Simulation summary

Ti2Si (P63/mmc) / r2SCAN / elastic tensor component C11: 284 GPa / elastic tensor component C12: 108 GPa / elastic tensor component C13: 61.1 GPa / elastic tensor component C33: 304 GPa / elastic tensor component C44: 87.4 GPa
Hf₆CoAs₂ (P6̄2m, #189) / r2SCAN / elastic tensor component C11: 255 GPa / elastic tensor component C12: 97.4 GPa / elastic tensor component C13: 93.6 GPa / elastic tensor component C33: 237 GPa / elastic tensor component C44: 106 GPa
Mn3WO6 (R-3) / r²SCAN+U / elastic tensor component C11: 218 GPa / elastic tensor component C12: 113 GPa / elastic tensor component C13: 104 GPa / elastic tensor component C33: 173 GPa / elastic tensor component C44: 55.5 GPa / elastic tensor component C14: -4.6 GPa
ZnMo₂O₄ (P1, #1) / r²SCAN+U / elastic tensor component C45: -2.8 GPa / elastic tensor component C46: 2.0 GPa / elastic tensor component C56: -1.8 GPa
Ca₂Pd₄Zn₅ (Fmmm, #69) / r2SCAN / elastic tensor component C11: 124 GPa / elastic tensor component C12: 57.6 GPa / elastic tensor component C13: 74.5 GPa / elastic tensor component C22: 105 GPa / elastic tensor component C23: 74.7 GPa / elastic tensor component C33: 152 GPa
Sr₃ZnON₂ (P4/mmm, #123) / r2SCAN / elastic tensor component C11: 137 GPa / elastic tensor component C12: 38.5 GPa / elastic tensor component C13: 43.0 GPa / elastic tensor component C33: 191 GPa / elastic tensor component C44: 31.0 GPa / elastic tensor component C66: 53.9 GPa
Ca₄CuP₃ (P6₃/mmc, #194) / r2SCAN / elastic tensor component C11: 96.9 GPa / elastic tensor component C12: 41.9 GPa / elastic tensor component C13: 33.5 GPa / elastic tensor component C33: 66.6 GPa / elastic tensor component C44: 37.1 GPa
RbCO2N5 (Cc) / r2SCAN / elastic tensor component C11: 29.6 GPa / elastic tensor component C12: 12.8 GPa / elastic tensor component C13: 10.5 GPa / elastic tensor component C22: 21.2 GPa / elastic tensor component C23: 11.7 GPa / elastic tensor component C33: 19.4 GPa
NbW2Ir3 (P4/mmm) / r2SCAN / elastic tensor component C11: 645 GPa / elastic tensor component C12: 118 GPa / elastic tensor component C13: 211 GPa / elastic tensor component C33: 578 GPa / elastic tensor component C44: 199 GPa / elastic tensor component C66: 89.9 GPa
GdCu₄In (F4̄3m, #216) / r2SCAN / elastic tensor component C11: 172 GPa / elastic tensor component C12: 84.4 GPa / elastic tensor component C44: 63.3 GPa
TaAuZn₂ (P4/mmm, #123) / r2SCAN / elastic tensor component C11: 257 GPa / elastic tensor component C12: 97.7 GPa / elastic tensor component C13: 128 GPa / elastic tensor component C33: 179 GPa / elastic tensor component C44: 83.3 GPa / elastic tensor component C66: 29.2 GPa
Y2Ag4Al3 (Fmmm) / r2SCAN (remark: elastically unstable) / elastic tensor component C11: 171 GPa / elastic tensor component C12: 53.8 GPa / elastic tensor component C13: 41.9 GPa / elastic tensor component C22: 169 GPa / elastic tensor component C23: 58.3 GPa / elastic tensor component C33: 181 GPa
Nb9Te8 (P1) / r2SCAN / elastic tensor component C44: 43.5 GPa / elastic tensor component C55: 33.8 GPa / elastic tensor component C66: 21.0 GPa
ScZrN₂ (P4/mmm, #123) / r2SCAN / elastic tensor component C11: 473 GPa / elastic tensor component C12: 137 GPa / elastic tensor component C13: 112 GPa / elastic tensor component C33: 509 GPa / elastic tensor component C44: 171 GPa / elastic tensor component C66: 194 GPa
Cs₂Zn(SO₄)₂·6H₂O Tutton's salt / r2SCAN / elastic tensor component C44: 8.5 GPa / elastic tensor component C55: 14.1 GPa / elastic tensor component C66: 5.4 GPa / elastic tensor component C15: -6.6 GPa / elastic tensor component C25: 0.6 GPa / elastic tensor component C35: -4.2 GPa
Mn4(P4O13)(PO4)(P2O7) (P-1) / r²SCAN+U / elastic tensor component C44: 44.6 GPa / elastic tensor component C55: 36.5 GPa / elastic tensor component C66: 54.3 GPa / elastic tensor component C14: -6.1 GPa / elastic tensor component C15: -11.4 GPa / elastic tensor component C16: 7.8 GPa